formula, space group, experiment, functional, result
NiSe, P4/nmm, "NiSe (phase not stated): density 7.2 g/cm³ (300 K), cohesive energy 728 kJ/mol (heats of formation)", DFT-r2SCAN, ρ 6.16 g/cc; formation energy ΔE_cp relative to the most competing phases 76 meV/atom; E_coh 3.86 eV per atom; N(E_F) 0.56 per eV per atom
Li₃CoN₂, P4̄m2, -, DFT-r2SCAN, ρ 3.39 g/cc; formation energy ΔE_cp relative to the most competing phases 45 meV/atom; E_coh 3.53 eV per atom; N(E_F) 0.33 per eV per atom
ordered Cs₀.₅Rb₀.₅PdTe₂, R3̄m, -, r²SCAN+rVV10, ρ 6.22 g/cc; formation energy ΔE_cp relative to the most competing phases 203 meV/atom; E_coh 3.11 eV per atom; N(E_F) 0.74 per eV per atom
CaNi₃O₆, C2/m, -, DFT-r2SCAN, ρ 4.56 g/cc; formation energy ΔE_cp relative to the most competing phases -8 meV/atom; E_coh 4.82 eV per atom
Sm(SeO₃)Cl, Pnma, -, r²SCAN+rVV10, ρ 4.55 g/cc; formation energy ΔE_cp relative to the most competing phases -17 meV/atom
LiFeO2, Pbcn, "LiFeO2 (cubic, Fm-3m): density 4.368 g/cm³ (single crystal)", r²SCAN+U, ρ 4.57 g/cc; formation energy ΔE_cp relative to the most competing phases 74 meV/atom
TaTeBr3, P2/c, -, r²SCAN+D4, ρ 5.93 g/cc; formation energy ΔE_cp relative to the most competing phases 16 meV/atom
Hg2S2O6, R-3, -, DFT-r2SCAN, ρ 4.88 g/cc; formation energy ΔE_cp relative to the most competing phases 65 meV/atom; E_coh 3.37 eV per atom